Simulation summary

Within MACE-MPA-0 (machine-learned potential), PtHfSi in F-43m is found to have a cell volume (12 atoms) of 225.6 Å³.
Within r2SCAN+U, CuRbO2 in Pmmm is found to have a volume of the unit cell (Z = 1) of 62.88 Å³.